Simulation summary

formula & symmetry & method & result \\
\hline
Ti$_{4}$FeRh & P4/mmm & r²SCAN & cell volume (6 atoms) 87.83 Å³ \\
Fe11Si & Cmmm & r²SCAN & cell volume (Z = 2) 276.9 Å³ \\
half-Heusler TaFeSb & - & LDA & cell volume 198.5 Å³; number of atoms in the cell 12 \\
sulvanite copper tantalum telluride & - & LDA & cell volume (Z = 1) 193.0 Å³ \\